First-principles data

With PBEsol, we obtain for strontium telluride (F4̄3m) an E − E_rocksalt of 341.4 meV per atom.